| formula | space group | theory | orbital moments (spins along c, Au) [μB] |
|---|---|---|---|
| Fe4Pt5Au | P4/mmm | r²SCAN with spin–orbit coupling | 0.010 |